{"compound": "beta-Al2TiO5", "space_group": "Cmcm", "system": "Pd substituting for Ti, 1 in 6", "method": "HSE", "a [Å]": 3.609, "b-axis lattice constant [Å]": 9.344, "lattice parameter c [Å]": 9.637, "average bond length at the dopant site (6 nearest neighbors) [Å]": 1.978, "ΔV/V (per-atom volumes) [%]": 0.532}
{"compound": "ordered TlCd₀.₅Zn₀.₅F₃", "space_group": "P4/mmm, tetragonal", "system": "2 GPa", "method": "r²SCAN", "a [Å]": 4.264, "lattice parameter c [Å]": 8.385, "mass density [g/cc]": 7.631, "avg. NN distance r_NN [Å]": 2.229, "shortest F–neighbor distance in the first coordination shell [Å]": 1.933, "maximum first-shell bond length around fluorine [Å]": 2.132}